First-principles data

When AgCo(SO4)2 (space group P-1, #2) is calculated with HSE06, the calculated bandgap is 2.13 eV.